Calculated properties

crystal & space group & method & cell volume (Z = 1) [Å³] \\
\hline
PtPd$_2$Li & P4/mmm & r²SCAN-L & 58.20 \\